Calculated properties

[r2SCAN meta-GGA] cubic Ca6Mg2Ir (#225), 193Ir Mössbauer spectroscopy: isomer shift against Ir metal (Ir) = 3.55 mm/s, quadrupole splitting (Ir) = 0.00 mm/s
[r2SCAN meta-GGA] tetragonal MnFeIr2 (#123), 193Ir Mössbauer spectroscopy: isomer shift against Ir metal (Ir) = 0.52 mm/s
[r2SCAN meta-GGA] Ti3Ir2In3 (P-62m), 193Ir Mössbauer spectrum: isomer shift against Ir metal (Ir) = 1.40 mm/s
[r2SCAN meta-GGA] monoclinic LaIrO4 (#14), 193Ir Mössbauer spectroscopy: isomer shift against Ir metal (Ir) = -0.35 mm/s
[r2SCAN meta-GGA] trigonal SrNpIrO6 (#163), 193Ir Mössbauer spectroscopy: isomer shift against Ir metal (Ir) = -0.98 mm/s
[r2SCAN meta-GGA] monoclinic Rb3IrF6 (#12), 193Ir Mössbauer spectroscopy: isomer shift against Ir metal (Ir) = -3.07 mm/s
[r2SCAN meta-GGA] orthorhombic Y5RuIr2 (#55), 193Ir Mössbauer spectroscopy: isomer shift against Ir metal (Ir) = 2.31 mm/s
[r2SCAN meta-GGA] rhombohedral Ti3IrTe6 (#148), 193Ir Mössbauer spectroscopy: isomer shift against Ir metal (Ir) = -1.77 mm/s
[r2SCAN meta-GGA] monoclinic Na3Cu2IrO6 (#12), 193Ir Mössbauer spectroscopy: isomer shift against Ir metal (Ir) = -0.14 mm/s
[r2SCAN meta-GGA] hexagonal Hf3IrPd2Al3 (#189), 193Ir Mössbauer spectroscopy: isomer shift against Ir metal (Ir) = 1.61 mm/s
[r2SCAN meta-GGA] RhIrPt (P3m1), 193Ir Mössbauer spectrum: isomer shift against Ir metal (Ir) = 0.11 mm/s
[r2SCAN meta-GGA] tetragonal Fe7Ir (#139), 193Ir Mössbauer spectroscopy: isomer shift against Ir metal (Ir) = 0.83 mm/s